DFT results

AlPtMo (Cmmm, no. 65) by GGA-PBEsol -> θ_D from elastic constants 306.0 K
Pb2SnTeO4Br2 (Amm2, no. 38) by MACE-MPA-0 (machine-learned potential) -> θ_D from elastic constants 202.3 K
6H-SiC (P63mc) by GGA-PBEsol -> θ_D from elastic constants 1144 K [experiment: Debye temperature 1200 K (6H, 300 K)]
SnInO3 (P-31m, no. 162) by GGA-PBEsol -> θ_D from elastic constants 296.8 K
Ir3Rh (Fmmm, no. 69) by GGA-PBEsol -> θ_D from elastic constants 463.6 K
WMoB (P4/nbm, no. 125), 2:2 superlattice by GGA-PBEsol -> θ_D from elastic constants 502.5 K
Na6H2ClF3 (Cm, no. 8) by HSE -> θ_D from elastic constants 412.4 K
PbGeSi (C2/m, no. 12) by GGA-PBEsol -> θ_D from elastic constants 232.5 K
ZnLi3Ir2Mg2 (C222, no. 21) by PET-OMAD-S (machine-learned potential) -> θ_D from elastic constants 289.4 K
Pb3BiRu2 (C2/m, no. 12) by r²SCAN -> θ_D from elastic constants 196.3 K
Y2Si3N6 (C2/m) by GGA-PBEsol -> θ_D from elastic constants 627.2 K
K2TeSe3 (Cc) by GGA-PBEsol -> θ_D from elastic constants 143.3 K